r²SCAN with HSE06 band edges run on monoclinic Ga4SiO8 (#12), N(O), atomic position 4i: 0.35, 0, 0.54 finished: E(0/-) - E_VBM = 1.69 eV, E_CBM - E(0/-) = 2.91 eV
DFT-r2SCAN run on orthorhombic Sn2Rh2Ca (#69) finished: V/N = 21.7 Å³ per atom